{"formula": "La2Rh7", "sg": "R-3m", "xc": "DFT-r2SCAN", "formation energy [eV/atom]": -0.5}